According to r2SCAN + SOC, Ni2VS4 in Imma has a MAE of 0.041 meV per magnetic atom and a spin magnetization μ₀M of 0.12 T.

According to r2SCAN + SOC, CaMn(SO4)2 in C2/m has a MAE of 0.021 meV per magnetic atom.

At the r2SCAN + SOC level, MnB2 (manganese diboride) in Pmmn shows a MAE of 0.021 meV per magnetic atom.